Calculated properties

| Compound | Space group | Theory | Unit cell volume [Å³] | Number of formula units Z | Volume per atom [Å³] |
|---|---|---|---|---|---|
| Bi₂O₂Te | I4/mmm, tetragonal | PBE+D3(BJ) | 204.3 | 2 | 20.43 |